First-principles data

According to derived from AMSET without the carriers' screening of phonons (r2SCAN's bands fitted to HSE06's, with spin-orbit coupling), and from the phonons' Boltzmann equation (r2SCAN), MgBeGe₂P₄ [I4̄, tetragonal] has a peak figure of merit with holes at 900 K for the lattice scaled from 300 K of 0.43.